ZnRh3La2 (R-3m, rhombohedral) | r2SCAN+D3(BJ)-ATM | unit-cell volume (hexagonal axes, 18 atoms): 336.9 Å³ | volume per atom: 18.72 Å³
Dy2EuO4 (Pnma, orthorhombic) | PBE+U | unit-cell volume (28 atoms): 416.9 Å³